First-principles data

Crystal  Space group  System  Method  Remark  Magnetic moment per atom [μ_B/atom]  expt.
K2HgSn  Cmcm  -  DFT-PBE  -  0.00  -
ScRuSb  Pnma  -  DFT-PBE  -  0.00  -
CaBe2P2  P-3m1  -  DFT-r2SCAN  -  0.00  -
YPdGa  Pnma  -  DFT-r2SCAN  -  0.00  -
Cu3Mn2O4F2  C2/m  -  r2SCAN+rVV10  -  0.64  -
α-FeSO4  -  +1.2% uniaxial strain along [100]  HSE03  -  0.67  -
B1 ZnO  -  -  DFT-HSE06  -  0.00  ZnO (P63mc): saturation moment per atom 0.0045 μB (298 K, defect-induced magnetism, 480 nm thick film, maximum versus thickness; bulk is diamagnetic, SQUID magnetometry)
KBaLaWO6  F-43m  -  DFT-r2SCAN  -  0.00  -
CuSi2BAs4  I-4  -  DFT-r2SCAN  -  0.00  -
KAsSe2  Cc  -  rev-vdW-DF2  -  0.00  -
α-TiNBr  -  -  vdW-DF3-opt2  -  0.00  -
Nb2Pd2Ga  I4/mmm  -  DFT-r2SCAN  -  0.00  -
PrYThAl4  Imm2  -  DFT-r2SCAN  4f moments left out  0.13  -
CoGa2Ge  P42/mnm  -  DFT-r2SCAN  -  0.00  -
Sr3Ir4Zn4  I-43m  -  DFT-PBEsol  -  0.00  -
Na4LiSbO5  C2/m  -  DFT-r2SCAN  -  0.00  -